Calculated properties

GaAl3N4 in Pm, no. 6 by r2SCAN+rVV10 => volume of the unit cell 84.88 Å³, number of formula units Z 1
Rb2SnPo5 in I4/mcm, no. 140 by r2SCAN+rVV10 => volume of the unit cell 1256 Å³, number of atoms in the cell 32
SiGe in Cmc21, no. 36 by GFN1-xTB (tight binding) => volume of the unit cell 185.3 Å³, number of formula units Z 4, volume per atom 23.16 Å³
RbCuF4 in I4/mcm, no. 140 by r2SCAN => volume of the unit cell 345.6 Å³, number of atoms in the cell 24
Hf4Zr2CO2 in C2/m, no. 12 by PBEsol => volume of the unit cell 277.7 Å³, number of atoms in the cell 18, volume per atom 15.43 Å³
SrCa2H4Te in P4mm, no. 99 by r2SCAN => volume of the unit cell 144.0 Å³, number of formula units Z 1, volume per atom 18.00 Å³
Ga5AlSb6 in R3, no. 146 by PBEsol => volume of the unit cell (hexagonal axes) 1030 Å³, number of atoms in the cell 36
CdPbSe2 in P-4m2, no. 115 by LDA => volume of the unit cell (4 atoms) 128.3 Å³
K2LiYb3S6 in C2/m, no. 12 by r2SCAN => volume of the unit cell (24 atoms) 574.1 Å³
SrCaO2 in R-3m, no. 166 by r2SCAN+rVV10 => volume of the unit cell (hexagonal axes) 183.4 Å³, number of formula units Z 3
WNiIr in P21/m, no. 11 by r2SCAN => volume of the unit cell (Z = 2) 81.00 Å³
HgTlAlSeTe3 in P1 by mBEEF => volume of the unit cell (Z = 1) 236.1 Å³, volume per atom 33.73 Å³